## TaMoS₄ (Cm, monoclinic)
r2SCAN+rVV10 results
elastic shear modulus: 37.8 GPa
elastic modulus (E): 92.5 GPa
Poisson's ratio σ: 0.22
ρ_calc: 5.99 g/cm³
bulk modulus under hydrostatic loading: 40.3 GPa
universal anisotropy factor A_U: 5.6

## Rh₆ZnGa₅ (Cmmm, orthorhombic)
r2SCAN results
elastic shear modulus: 93.1 GPa
elastic modulus (E): 244 GPa
Poisson's ratio σ: 0.31
ρ_calc: 10.6 g/cm³
bulk modulus under hydrostatic loading: 212 GPa
universal anisotropy factor A_U: 0.01

## FeGa₂O₄ (I4₁/amd, tetragonal)
r2SCAN+U results
elastic shear modulus: 70.3 GPa
elastic modulus (E): 188 GPa
Poisson's ratio σ: 0.34
ρ_calc: 5.82 g/cm³
bulk modulus under hydrostatic loading: 191 GPa
universal anisotropy factor A_U: 1.3

## ScIrCuSi₂ (I4̄m2, tetragonal)
r2SCAN results
elastic shear modulus: 54.9 GPa
elastic modulus (E): 148 GPa
Poisson's ratio σ: 0.35
ρ_calc: 7.84 g/cm³
bulk modulus under hydrostatic loading: 156 GPa
universal anisotropy factor A_U: 0.37

## La₂RuIrB₂N₂ (P4̄m2, tetragonal)
r2SCAN results
elastic shear modulus: 71.1 GPa
elastic modulus (E): 189 GPa
Poisson's ratio σ: 0.33
ρ_calc: 9.12 g/cm³
bulk modulus under hydrostatic loading: 185 GPa
universal anisotropy factor A_U: 0.41

## LaPtGeO (P4/nmm, tetragonal)
r2SCAN results
elastic shear modulus: 32.3 GPa
elastic modulus (E): 86.5 GPa
Poisson's ratio σ: 0.34
ρ_calc: 9.28 g/cm³
bulk modulus under hydrostatic loading: 86.9 GPa
universal anisotropy factor A_U: 0.80

## caesium tetrabromozincate (Cs₂ZnBr₄) (Pnma, orthorhombic)
r2SCAN+rVV10 results
elastic shear modulus: 7 GPa
elastic modulus (E): 18 GPa

## NaCa₄GaAs₂Te₃ (P2₁/c, monoclinic)
r2SCAN+rVV10 results
elastic shear modulus: 28 GPa
elastic modulus (E): 69 GPa